## MgFe4Rh5 (P4/mmm)
r2SCAN results
magnetic moment: 18.08 μB per formula unit

## Hf2S (P63/mmc)
r2SCAN results
total magnetic moment: 0.00 μB/formula unit

## DyAs (Fm-3m)
r2SCAN results
remark: 4f moments left out
magnetic moment per formula unit: 0.00 μB

## cubic Re$_{3}$Fe$_{2}$ (P4$_{1}$32)
r2SCAN results
magnetic moment: 3.82 μB/formula unit

## rhombohedral Hg$_{2}$TeSe (R3m)
r2SCAN+rVV10 results
total magnetic moment: 0.00 μB/formula unit

## orthorhombic rubidium metaphosphate (RbPO$_{3}$) (Pnma)
HSE06 results
total magnetic moment: 0.00 μB per formula unit

## Sr2FeMoO6 (P4/mmm)
r2SCAN results
total spin moment per formula unit: 0.00 μB

## trigonal TiCr$_{2}$C$_{2}$Cl$_{2}$ (P$\bar{3}$m1)
r2SCAN+rVV10 results
magnetic moment: 0.00 μB/formula unit